Computed values

Ir3Zn7 (C2/m) by r2SCAN -> free-carrier plasma energy without interband screening 4.90 eV, minimum unscreened ħω_p over polarizations 3.95 eV, lowest plasmon energy 15.96 eV, Q$_{LSP}$ (−ε′/ε″) at 633 nm 0.28, solar absorptance α$_{s}$ (opaque) 41 %, T$_{vis}$ of a 10 nm film 32 %
Sr2PdZn3Ge4 (P-4m2) by r2SCAN -> free-carrier plasma energy without interband screening 4.91 eV, minimum unscreened ħω_p over polarizations 3.21 eV, lowest plasmon energy 13.61 eV, Q$_{LSP}$ (−ε′/ε″) at 633 nm 0.11, solar absorptance α$_{s}$ (opaque) 37 %, T$_{vis}$ of a 10 nm film 37 %
TiNbPd2 (P4/mmm) by r2SCAN -> free-carrier plasma energy without interband screening 6.03 eV, minimum unscreened ħω_p over polarizations 5.67 eV, lowest plasmon energy 8.65 eV, Q$_{LSP}$ (−ε′/ε″) at 633 nm 0.69, solar absorptance α$_{s}$ (opaque) 33 %, T$_{vis}$ of a 10 nm film 29 %
GaGeLa (P3m1, #156) by r2SCAN -> free-carrier plasma energy without interband screening 2.08 eV, minimum unscreened ħω_p over polarizations 1.83 eV, lowest plasmon energy 13.16 eV, solar absorptance α$_{s}$ (opaque) 48 %, T$_{vis}$ of a 10 nm film 24 %, hyperbolic window width 0.00 eV
LaMnRu (Imma) by r2SCAN -> free-carrier plasma energy without interband screening 2.80 eV, minimum unscreened ħω_p over polarizations 2.10 eV, lowest plasmon energy 13.07 eV, solar absorptance α$_{s}$ (opaque) 42 %, T$_{vis}$ of a 10 nm film 19 %, hyperbolic window width 0.00 eV
ZrIr6Ga5 (Cmmm) by r2SCAN -> free-carrier plasma energy without interband screening 4.84 eV, minimum unscreened ħω_p over polarizations 3.95 eV, lowest plasmon energy 20.08 eV, solar absorptance α$_{s}$ (opaque) 46 %, T$_{vis}$ of a 10 nm film 28 %, hyperbolic window width 0.00 eV
HfCrAl5 (P4/mmm) by r2SCAN -> free-carrier plasma energy without interband screening 5.25 eV, minimum unscreened ħω_p over polarizations 5.01 eV, lowest plasmon energy 16.78 eV, solar absorptance α$_{s}$ (opaque) 44 %, T$_{vis}$ of a 10 nm film 26 %, hyperbolic window width 0.00 eV
ordered La$_{2}$AgGa$_{0.5}$Al$_{0.5}$ (R$\bar{3}$m, #166) by r2SCAN -> free-carrier plasma energy without interband screening 2.55 eV, lowest plasmon energy 11.13 eV, Q$_{LSP}$ (−ε′/ε″) at 633 nm 0.06, solar absorptance α$_{s}$ (opaque) 41 %, T$_{vis}$ of a 10 nm film 23 %, hyperbolic window width 0.00 eV